Calculated properties

Formula & Space group & Functional & Orientation-averaged shear modulus G [GPa] & E (polycrystalline average) [GPa] & Polycrystalline Poisson's ratio ν & C11 [GPa] & C12 [GPa] & C13 [GPa] \\
\hline
hexagonal LuMnO3 & P63cm & r²SCAN+D4 & 81.0 & 211 & 0.304 & 243 & 127 & 134 \\
ilmenite FeTiO3 & R-3 & r2SCAN meta-GGA & 70.9 & 190 & 0.342 & 340 & 162 & 140 \\